Crystal	Space group	System	Method	Result
ZnCuLuAsP	No. 156	temperature: 900, bands: hse06, carriers: electrons, doping: 19	AMSET without the carriers' screening of phonons (r2SCAN's bands fitted to HSE06's, with spin-orbit coupling)	n-type Seebeck coefficient S (10¹⁹ cm⁻³, 900 K, AMSET) -293 μV K⁻¹; AMSET power factor at 900 K and optimal electron doping 70.5 μW/(cm K²); AMSET-calculated best-axis power factor (PF) at 900 K, maximized over electron concentration 101.3 μW/(cm K²); thermoelectric power factor (PF) anisotropy ratio, best/worst axis, with electron doping optimised for the best axis (AMSET, T = 900 K) 8.3; maximum n-type thermoelectric figure of merit at 900 K for an assumed κ_L 1.84
ordered In0.5Al0.5Sb	No. 115	-	AMSET without the carriers' screening of phonons (r2SCAN's bands fitted to HSE06's, with spin-orbit coupling)	n-type Seebeck coefficient S (10¹⁹ cm⁻³, 900 K, AMSET) -305 μV K⁻¹; Fröhlich scattering rate for electrons in the pristine material at 900 K 26.9 per ps